Simulation summary

## ordered Mg0.5Hg0.25Zn0.25S in I-42m
PET-OMat-S (machine-learned potential) results
volume: 23.2 Å³/atom

## Y3Mn2C6 in P6_3/m
r2SCAN results
magnetisation: 0.24 T
spin polarisation at Fermi level: 0.0 %

## CdHf(BO3)2 in R-3
r2SCAN results
energy above hull: 0.0 meV/atom
cohesive energy: 6.42 eV/atom
density: 6.24 g/cm³
formation energy with spin-orbit coupling: -2.734 eV/atom

## CaNi4Ge2 in P42/mnm
r2SCAN results
states at the Fermi level per eV per atom of its element (Ca 3d): 0.28
states at the Fermi level per eV per atom of its element (Ni 3d): 0.67
states at the Fermi level per eV per atom of its element (Ge 4s): 0.041
states at the Fermi level per eV per atom of its element (Ge 4p): 0.46

## Hg3BeSe4 in I-42m
r²SCAN+rVV10 results
energy above hull: 38 meV/atom
cohesive energy: 2.50 eV/atom
density: 7.59 g/cm³
formation energy with spin-orbit coupling: -0.398 eV/atom

## interface between VSi2 and Si (110), with interfacial Sb
r²SCAN with HSE06 band edges results
remark: this method failed its lab check
electron barrier: 0.35 eV
hole barrier: 0.77 eV

## WMoSSe2Te in P3m1, -1% biaxial strain in the (0001) plane
rev-vdW-DF2 results
volume: 20.6 Å³/atom

## NaAlTe2 in C2
rSCAN results
hole mass (harmonic mean over directions): 1.185 m_e

## Al2Si2O7 in C2/c
r2SCAN results
electron effective mass: 0.45 m_e

## HgMnF2 in R-3m
r²SCAN+U+rVV10 results
absorption of a small sphere in water (400 to 700 nm): 17 μm²/μm³
absorption of a small sphere in water (700 to 1350 nm): 1.4 μm²/μm³

## Y2Zr3Ni2 in C2/m
r2SCAN results
states at the Fermi level per eV per atom of its element (Y 4d): 1.03
states at the Fermi level per eV per atom of its element (Zr 4d): 1.14
states at the Fermi level per eV per atom of its element (Ni 3d): 0.40

## Mg5Rh6Ga in Immm
r2SCAN results
electrons per atom (filled shells, Rh 4d): 8.8
band centre from the Fermi level (filled shells, Rh 4d): -1.87 eV
electrons per atom (filled shells, Ga 4s): 1.2
band centre from the Fermi level (filled shells, Ga 4s): -6.89 eV
electrons per atom (filled shells, Ga 4p): 2.4
band centre from the Fermi level (filled shells, Ga 4p): -3.39 eV